r²SCAN+rVV10 predicts that cubic potassium antimonide (Fm-3m, #225) has a bulk modulus of 16 GPa.
r²SCAN+U predicts that BaYCuCoO5 (P4/nmm) has a bulk modulus of 138 GPa.
r2SCAN meta-GGA predicts that Co6Er2Fe6P7 (P-6, #174) has a bulk modulus of 177 GPa.
r2SCAN meta-GGA gives CrTiCoSi (F-43m) (remark: doubtful: the run may have ended in a false, metastable or unconverged electronic or spin state) a bulk modulus of 164 GPa.
r2SCAN meta-GGA predicts that Dy2MgS4 (Cmc21, #36) has a bulk modulus of 77 GPa.
r2SCAN meta-GGA predicts that Mg4PtRhSn2 (P-6m2, #187) has a bulk modulus of 92 GPa.
r²SCAN+rVV10 predicts that Cl9Cs3Nb2 (P63/mmc, #194) has a bulk modulus of 17 GPa.
r2SCAN meta-GGA gives Ag3Ga4InLa2 (P-4m2, #115) a bulk modulus of 79 GPa.